First-principles data

Task: estimate the r2SCAN result for Hf3MnRh2 (space group P4/mmm).
Answer: volume-normalized absorption cross section of a small nanosphere in water (400–700 nm) 13 μm²/μm³ and volume-normalized absorption cross section of a small nanosphere in water (700–1350 nm) 6.1 μm²/μm³

Task: estimate the r2SCAN result for cubic Al5Te4Se4 (space group #216).
Answer: magnetic moment per atom 0.00 μB per atom

Q: What does r2SCAN give for CaY4S7 (space group Cm) (remark: signs depend on the cell's orientation)?
A: The ionic contribution to the Pockels coefficient r13 is -2.53 pm/V, the ionic contribution to the Pockels coefficient r33 is 2.43 pm/V, the ionic contribution to the Pockels coefficient r53 is -2.05 pm/V, the ionic contribution to the Pockels coefficient r23 is 1.49 pm/V, the ionic contribution to the Pockels coefficient r51 is -1.11 pm/V and the ionic contribution to the Pockels coefficient r11 is -1.18 pm/V.

Q: What does r2SCAN give for monoclinic LiClF2 (space group #12)?
A: The lowest zone-center optical phonon frequency (negative if imaginary) is 123.7 1/cm, the average high-frequency dielectric constant is 2.680 and the directionally averaged long-wavelength refractive index is 1.637.

Q: What does r2SCAN shifted to the HSE06 gap give for trigonal TlPu2O6 (space group #162)?
A: The long-wavelength index of refraction is 2.65, the electronic dielectric constant is 7.03, the real refractive index (589 nm) is 3.63, the birefringence in the long-wavelength limit is 0.648, the birefringence Δn at 589 nm is 1.474 and the direct absorption edge (α = 1 μm⁻¹) is 1.98 eV.

Task: estimate the HSE06 result for rhombohedral Cs3Ac3PuS8 (space group #166).
Answer: calculated bandgap energy 2.00 eV

Task: estimate the r2SCAN result for Sn3Pb3S2Te4 (space group Pm) (+1% uniaxial strain along [100]).
Answer: average volume per atom 31.6 Å3/atom

Task: estimate the r2SCAN result for tetragonal Co4Ga (space group #87).
Answer: volume magnetization μ0M 1.37 T and DOS spin polarization at EF -56 %

Q: What does r2SCAN give for orthorhombic Sr(OH)At (space group #62)?
A: The average atomic basin volume of strontium from Bader analysis is 19.7 Å³, the average atomic basin volume of oxygen from Bader analysis is 17.7 Å³, the average atomic basin volume of hydrogen from Bader analysis is 3.2 Å³ and the average atomic basin volume of astatine from Bader analysis is 54.0 Å³.

Q: What does r2SCAN+rVV10 give for tetragonal Ca4AuBiO (space group #107)?
A: The hyperbolic window width is 0.00 eV and the average interband ε₂ between 800 and 2500 nm is 14.

Q: What does r2SCAN with HSE06 band edges give for a substitutional fluorine impurity at the oxygen site in monoclinic BaHI3O9 (space group #14) (Wyckoff position 4e at (0.34, 0.7, 0.74), chemical potentials fixed by the host's decomposition products)?
A: The formation energy at the VBM for charge state +1 is -1.36 eV, the formation energy at the VBM for charge state 0 is 1.57 eV and the formation energy at the VBM for charge state -1 is 4.02 eV.

Q: What does HSE06 give for La on Sr's site in BaSr2O3 (space group Immm)?
A: The transition level ε(0/1+) measured from the VBM is 3.92 eV and the transition level ε(0/1+) measured down from the CBM is 0.00 eV.

Q: What does r2SCAN+rVV10 give for rhombohedral MgAl2Te4 (space group #166)?
A: The exfoliation energy normalised by in-plane area is 14.1 meV/Å^2, the E_exfoliation is 31 meV per atom and the monolayer ionization potential is 4.66 eV.

Q: What does HSE06 with spin–orbit coupling give for tetragonal Cu2MgSiTe4 (space group #121)?
A: The intrinsic Seebeck coefficient at 900 K is 10 uV/K.

Task: estimate the r2SCAN with spin–orbit coupling result for RbBeInBr4 (space group P21/m).
Answer: magnitude of the valence-band spin splitting 0.00 meV, valence-band spin-splitting strength αv 0.00 eV Å, spin splitting ΔCB 0.00 meV and k-linear conduction-band spin-splitting coefficient 0.00 eV Å

Task: estimate the HLE16 result for Au4Se4Br3Cl (space group P1) (remark: doubtful).
Answer: average high-frequency dielectric constant 8.133 and directionally averaged long-wavelength refractive index 2.852